DFT results

PBEsol+D3(BJ)+U predicts that chalcopyrite CuAlS2 has a unit cell volume of 281.7 Å³, a number of formula units Z of 4 and a volume per atom of 17.60 Å³.
BEEF-vdW gives Ni2AuSn (space group Fm-3m) a unit cell volume of 243.2 Å³ and a number of atoms in the cell of 16.
r²SCAN predicts that Zn4O3S (space group I-42m) has a unit cell volume of 215.5 Å³, a number of formula units Z of 2 and a volume per atom of 13.47 Å³.
r²SCAN predicts that ScMn6Ga4Ge2 (space group P6/mmm) has a unit cell volume of 198.9 Å³ and a number of atoms in the cell of 13.
GGA-PBEsol gives Mg2Zn2SeTe3 (space group Pm) a unit cell volume of 231.6 Å³ and a number of formula units Z of 1.
GGA-PBEsol predicts that Ca4AsPO (space group I4mm) has a unit cell volume of 302.5 Å³ and a number of formula units Z of 2.
GGA-PBEsol gives Rh6AgAuZn4 (space group I4/mmm) a unit cell volume of 332.4 Å³ and a number of formula units Z of 2.
PBEsol+D3(BJ) predicts that NaAg4Br5 (space group I4/mmm) has a unit cell volume of 449.1 Å³ and a number of formula units Z of 2.
rVV10 predicts that NiTa2Cl12 (space group P-1) has a unit cell volume (Z = 1) of 355.7 Å³.
r²SCAN+rVV10 predicts that C12H11NO2S (space group P-1) has a unit cell volume of 556.7 Å³ and a number of atoms in the cell of 54.
r²SCAN gives Au2CdP8 (space group P21/c) a unit cell volume (22 atoms) of 434.3 Å³.
PET-MAD-S 1.6 (machine-learned potential) gives SnPbSi2P2As2 (space group Cm) (remark: doubtful: it relaxed to a cell whose proportions differ from the given one's by over 8%) a unit cell volume of 673.3 Å³ and a number of formula units Z of 4.
PET-MAD-S 1.6+D3(BJ) (machine-learned potential) gives LiSbF2Br2 (space group Pmn2_1) a unit cell volume (12 atoms) of 248.8 Å³.
r²SCAN predicts that LaGaTeO6 (space group P-31c) has a unit cell volume (Z = 2) of 241.0 Å³.
PET-OMat-S (machine-learned potential) gives Si8C3Ge5 (space group Pm) a unit cell volume of 280.5 Å³ and a number of formula units Z of 1.
r²SCAN+D3(BJ) gives ordered WS1.5Te0.5 (space group Cm) a unit cell volume (12 atoms) of 239.6 Å³ and a volume per atom of 19.96 Å³.
PET-OMat-S (machine-learned potential) predicts that Fe4Pt4Ni (space group I4/mmm) has a unit cell volume of 246.9 Å³ and a number of atoms in the cell of 18.
AM05 predicts that RbIF (space group I4/mmm) has a unit cell volume of 372.4 Å³, a number of atoms in the cell of 12 and a volume per atom of 31.03 Å³.
PET-OMat-S (machine-learned potential) predicts that Hf3Co6B3SiGe2 (space group Fmm2) has a unit cell volume of 723.4 Å³ and a number of atoms in the cell of 60.
GGA-PBEsol predicts that BaFeRhO6 (space group P312) (remark: doubtful) has a unit cell volume (Z = 1) of 123.6 Å³.
rSCAN gives zinc-blende SiC a unit cell volume (8 atoms) of 82.76 Å³ and a volume per atom of 10.35 Å³.
GGA-PBEsol gives ZnGa3 (space group Pm-3m) a unit cell volume of 67.12 Å³ and a number of formula units Z of 1.
GGA-PBEsol predicts that Li4SnH4 (space group I4/m) has a unit cell volume of 185.7 Å³, a number of atoms in the cell of 18 and a volume per atom of 10.32 Å³.
r²SCAN predicts that Li3Pd2Tl (space group P-62m) has a unit cell volume (Z = 1) of 94.02 Å³.